| Compound | Symmetry | Theory | Result |
|---|---|---|---|
| La₃Te₂S₂ | C2/m, no. 12 | r2SCAN+rVV10 | bare Drude plasma energy 2.17 eV; smallest principal value of unscreened ħω_p 1.60 eV; lowest plasmon energy 1.09 eV; photon-energy span of the clear window above the plasmon 0.33 eV; opaque-surface solar absorptance α_sol 77 %; daylight transmittance of a 10 nm film 83 % |
| ScCoZn | Imma | WC | electronic DOS in a window of about ±0.4 eV centered on the Fermi energy 0.875 states/eV per atom |